Computed values

Crystal	Symmetry	Functional	Remark	Result
Bi2Pd2Sr	P21/m	r2SCAN+rVV10	-	total spin moment 0.00 μB per formula unit
BaInO3	Pm-3m	r²SCAN	-	total magnetic moment 1.0 μB per formula unit
Zr5Y	P-62m	r²SCAN	-	net magnetic moment 0.00 μB/formula unit
ScLaSrO4	Cmc21	r²SCAN	-	magnetic moment 0.00 μB/formula unit
NaYPuCl6	P-31c	r2SCAN+U	-	net moment 6.00 μB/formula unit
ZnPt3Hf3Sb2	Imm2	HSE	-	total spin moment per formula unit 0.00 μB
W2YLaC3	Cm	r²SCAN	-	total magnetic moment per formula unit 0.00 μB
Nd5Sb3	P63/mcm	r2SCAN+rVV10	4f moments left out	total magnetic moment 0.00 μB per formula unit
Fe3Ni	R-3m	GGA-PBEsol	-	total magnetic moment 8.19 μB/formula unit
BaB2O3F2	P63cm	r²SCAN	-	net magnetic moment 0.00 μB per formula unit
AlIn3Sc2	Cmmm	r²SCAN	-	net magnetic moment 0.00 μB/formula unit
KLiSn2O2F6	Pnma	HSE	-	magnetic moment 0.00 μB/formula unit
perovskite yttrium chromite	-	PBE+U	-	magnetic moment per formula unit 0.00 μB
MgAu2ThS4	C2/c	HSE	-	total spin moment per formula unit 0.00 μB
ZnCuCoSr	R3m	TASK	another spin order may be lower	net moment 1.45 μB/formula unit
pyrochlore lutetium pyrogermanate	-	GGA-PBEsol	-	total magnetic moment per formula unit 0.00 μB
Bi2Sn3Sb6	R-3m	r2SCAN+rVV10	-	total spin moment 0.00 μB per formula unit
LiCrF3	Cc	r2SCAN+U	-	total magnetic moment 4.0 μB per formula unit
Pt7RhO15F	P31	B3LYP	-	net magnetic moment 0.00 μB per formula unit
Al4Co5Si2	Immm	r²SCAN	-	magnetic moment per formula unit 0.00 μB
tin sesquiselenide (Sn2Se3)	P-3m1	rev-vdW-DF2	-	net magnetic moment 0.00 μB/formula unit
Ti3PbO7	P21/m	HSE	-	total magnetic moment 0.00 μB per formula unit
silicon carbide (SiC)	P63/mmc	r2SCAN+rVV10	-	net magnetic moment 0.00 μB/formula unit
titanium monosulfide (TiS)	P-6m2	r²SCAN	-	total magnetization per formula unit 0.00 μ_B
GaCd3Sb3	P-1	r2SCAN+rVV10	-	total magnetization per formula unit 0.00 μ_B
CrWV2	Immm	r²SCAN	-	magnetic moment 0.00 μB per formula unit
Pd6TiHf	P4/mmm	r²SCAN	-	net magnetic moment 0.00 μB/formula unit
Co2NiAl4	R-3m	r²SCAN	-	net moment 0.00 μB/formula unit
L10 FePd	-	BLYP	-	magnetic moment 3.24 μB/formula unit
PrKF4	Pnma	r2SCAN+rVV10	4f moments left out	magnetic moment per formula unit 0.00 μB
WC-type zirconium monosulfide	P-6m2	r²SCAN	-	magnetic moment per formula unit 0.00 μB
TiTaS	P4/nmm	r2SCAN+rVV10	-	net magnetic moment 0.00 μB per formula unit